r2SCAN gives tetragonal KLiSe (P4/nmm, #129) a ΔE for the lowest-energy site swap of two unlike atoms of 1.98 eV.
r2SCAN predicts that tetragonal AgZn$_{2}$GaS$_{4}$ (I-42m, #121) has a ΔE for the lowest-energy site swap of two unlike atoms of 0.37 eV.
r2SCAN predicts that trigonal Fe$_{2}$Co$_{3}$Ga (P-3m1, #164) (elements: metals) has a ΔE for the lowest-energy site swap of two unlike atoms of 0.21 eV.